Compound, Space group, Functional, Remark, Formation energy [eV/atom]
Hf3Sc3Ru4Ga2, I4/mmm, r2SCAN meta-GGA, -, -0.7
RbK2Hg2Br7, I4/mmm, r²SCAN+rVV10, -, -1.2
Hf₂PtS₄Te₂, P3m1, vdW-DF-C09, doubtful: it includes the strain energy of another functional's geometry, -1.2
RaC₂O₄·H₂O, C2/m, r2SCAN meta-GGA, -, -1.7